First-principles data

silver chloride (#136) was studied in PET-OMat-S (machine-learned potential), where its unit cell volume equals 231.9 Å³, its number of atoms in the cell equals 8 and its volume per atom equals 28.99 Å³.
alpha-titanium was studied in PET-MAD-S 1.6 (machine-learned potential), where its unit cell volume equals 34.88 Å³, its number of atoms in the cell equals 2 and its volume per atom equals 17.44 Å³.
K40BiCu7O16Se8 (Fmm2) was studied in HSEsol, where its cell volume (Z = 4) equals 7667 Å³.
Within r²SCAN+rVV10+SOC, PbTiF$_6$ (#225) is found to have a unit cell volume of 639.3 Å³ and a number of atoms in the cell of 32.
GaSc$_2$BP$_4$ (#6) was studied in PET-OMat-S (machine-learned potential), where its unit cell volume (8 atoms) equals 139.2 Å³.
Within HSE, Fe2CoNiPd4P4 (I-42m) is found to have a cell volume V (24 atoms) of 294.8 Å³.
Within PET-OMat-S (machine-learned potential), Na$_2$HgSiSeTe$_3$ (#8) is found to have a volume of the unit cell of 516.7 Å³, a number of formula units Z of 2 and a volume per atom of 32.29 Å³.
FrAgCl₂ (Cmcm, no. 63) was studied in r²SCAN+rVV10, where its volume of the unit cell (16 atoms) equals 478.4 Å³.
Within r²SCAN+rVV10, RbNi$_3$AlO$_8$ (#8) is found to have a unit cell volume (Z = 2) of 258.4 Å³.
HfAu$_2$ (#139) was studied in revPBE, where its volume of the unit cell equals 113.8 Å³ and its number of formula units Z equals 2.
Within r²SCAN, Ta2CrCAs (Cmcm) is found to have a unit cell volume (20 atoms) of 278.2 Å³.
Within r²SCAN+rVV10, lead selenide (#146) is found to have a unit cell volume (hexagonal axes) of 2157 Å³ and a number of atoms in the cell of 60.
Within r²SCAN, RuIrPtNiAl$_4$ (#47) is found to have a volume of the unit cell (Z = 1) of 105.0 Å³.
KFe$_3$O$_5$ (#155) was studied in r²SCAN+U, where its volume of the conventional unit cell (hexagonal axes) equals 631.8 Å³ and its number of atoms in the cell equals 54.
BaCuGe$_3$ (#107) was studied in r²SCAN, where its unit cell volume (Z = 2) equals 211.9 Å³.
Within r²SCAN, La2Co2Ge2C (C2/m) is found to have a volume of the conventional unit cell of 258.0 Å³, a number of formula units Z of 2 and a volume per atom of 18.43 Å³.
Within r²SCAN+D3(BJ), C4H4N8O2 (P21/c) is found to have a unit cell volume of 352.9 Å³ and a number of formula units Z of 2.
alpha-hafnium was studied in CHGNet 0.3.0 (machine-learned potential), where its volume of the unit cell equals 44.75 Å³ and its number of atoms in the cell equals 2.
Within HSE, PdAg (Pmmn) is found to have a volume of the unit cell of 64.98 Å³ and a number of formula units Z of 2.
Within LDA, Ag2BaSrSb2 (P-4m2) is found to have a unit cell volume of 184.1 Å³ and a number of atoms in the cell of 6.
Within r²SCAN, TiRhSi (Pnma) is found to have a unit cell volume (Z = 4) of 171.9 Å³.
ZrTiGe (P-62m) was studied in PET-MAD-S 1.6 (machine-learned potential), where its unit cell volume equals 164.9 Å³, its number of atoms in the cell equals 9 and its volume per atom equals 18.33 Å³.
Within GGA-PBEsol, Sb$_4$SiSe$_8$ (#216) is found to have a cell volume (52 atoms) of 1477 Å³.
Within GGA-PBEsol, Ni2Ge2TeSe (P21) is found to have a unit cell volume (12 atoms) of 204.4 Å³ and a volume per atom of 17.03 Å³.